Computed values

According to PET-OMat-S (machine-learned potential), Ni₂Ru₂Al₅Si₃ (Fmm2) has a bulk modulus K of 134 GPa.